| formula | symmetry | functional | remark | result |
|---|---|---|---|---|
| Ba6BiAs2Br3 | C2/m | r2SCAN+rVV10 | - | avg. Bader charge (Ba) 1.35 e; avg. Bader charge (Bi) -1.77 e; avg. Bader charge (As) -1.88 e; avg. Bader charge (Br) -0.86 e |
| Na2NpF6 | C2 | DFT (r2SCAN) | - | net magnetic moment μ 0.0 Bohr magnetons per atom |
| NdBi2O4Br | P4/mmm | DFT (r2SCAN) | - | shortest Bi–O bond length 2.25 Å; shortest Nd–O bond length 2.46 Å; shortest Bi–Br bond length 3.51 Å |
| ZnIn2TiO6 | R3 | DFT (r2SCAN) | signs depend on the cell's orientation | clamped-ion electro-optic coefficient r33 0.57 pm/V; clamped-ion electro-optic coefficient r13 0.44 pm/V; clamped-ion electro-optic coefficient r51 0.49 pm/V; clamped-ion electro-optic coefficient r11 -0.84 pm/V; clamped-ion electro-optic coefficient r22 0.34 pm/V; clamped-ion electro-optic coefficient r41 0.00 pm/V |
| ZrSnO4 | I-4m2 | hybrid DFT (HSE06) | - | cell volume per atom 14 Å^3/atom |
| ErTl3 | Pm-3m | DFT (r2SCAN) | - | density of states at the Fermi level with spin-orbit coupling 0.53 per eV per atom |
| AlInAs2 (100) (P-4m2) [zincblende (110)]/La2O2Te (103) (I4/mmm) heterostructure | - | r2SCAN+rVV10 with HSE06 band edges | - | ΔE_v (AlInAs2 relative to La2O2Te) 0.35 eV; ΔE_c (AlInAs2 relative to La2O2Te) -0.87 eV |
| SrCrP2O7 | P21/c | r2SCAN+U | - | ΔH_f -2.7 eV atom⁻¹ |